Computed values

Tb5SbTe5 (space group C2/m, #12) by anisotropic Eliashberg theory in r2SCAN => superconducting temperature by anisotropic Eliashberg theory in r2SCAN 0.0 K